Fe₂LiF₆ (space group P3, #143) / r²SCAN+U / net spin moment 0.6 μB/atom
Ta₂BC (space group Cmcm, #63) / DFT (r2SCAN) / formation energy -0.7 eV atom⁻¹
Cu₃BaLi₅ (space group P6/mmm, #191) / DFT (r2SCAN) / net spin moment 0.1 μB/atom
EuMg2F6 (space group Fm-3m) / DFT (r2SCAN) / ρ_calc 4.41 g/cm3 / cohesive energy per atom 5.06 eV atom⁻¹
ZnSe, biaxially strained by -0.8% in the (001) plane / HSE06@PBE / calculated E_gap 2.4 eV; vs experiment: unstrained ZnSe (F-43m): band gap = 2.8 eV (bulk)
Y2SeI2 (space group P-3m1) / r²SCAN+rVV10 / flat-surface solar absorptance 55 % / plasmonic quality factor −ε1/ε2 at 633 nm 0.00 / reflectance R at λ = 633 nm 33 % / daylight transmittance at a film thickness of 10 nm 54 % / difference in reflectivity between polarization directions at a wavelength of 633 nm 13 points
AlCdSbTe (space group Pca2₁, #29) / DFT (r2SCAN) / mean atomic volume 32 Å³/atom
IrOsYB₂ (space group Fdd2, #43) / DFT (r2SCAN) / ρ_calc 11.22 g/cm3 / formation energy ΔEcp relative to the most competing phases -30 meV/atom / cohesive energy per atom 7.07 eV atom⁻¹ / N(EF) 0.21 per eV per atom